Calculations on the calcium silver oxide CaAgO$_{2}$ [C2/m, #12] with SevenNet-l3i5 (machine-learned potential) yield a cell volume V of 223.0 Å³, a number of formula units Z of 4 and a volume per atom of 13.94 Å³.
Calculations on the hafnium niobium carbide Hf$_{5}$NbC$_{3}$ [P31m, #157] with optB86b-vdW yield a cell volume V (9 atoms) of 142.1 Å³.
With r2SCAN, we obtain for the Sc-Ru-Sn compound Sc$_{8}$RuSn$_{2}$ [Immm, #71] a cell volume V of 490.2 Å³ and a number of formula units Z of 2.
With r2SCAN, we obtain for Be$_{2}$AlCN [Pnma, #62] a cell volume V of 167.2 Å³ and a number of atoms in the cell of 20.
Calculations on Na6O(SeO4)2 [Fm-3m] with r2SCAN yield a cell volume V (68 atoms) of 968.3 Å³.
With PET-MAD-S 1.6+D3(BJ) (machine-learned potential), we obtain for Al$_{4}$P$_{3}$Sb [R3m, #160] a cell volume V (hexagonal axes) of 532.9 Å³ and a number of formula units Z of 3.
With SOGGA, we obtain for the titanium carbide Ti$_{4}$C [I4$_{1}$/amd, #141] a cell volume V of 277.9 Å³ and a number of atoms in the cell of 20.
Calculations on the Ta-W-Ru compound TaWRu$_{4}$ [Cmmm, #65] with HSE12s yield a cell volume V (Z = 2) of 179.0 Å³.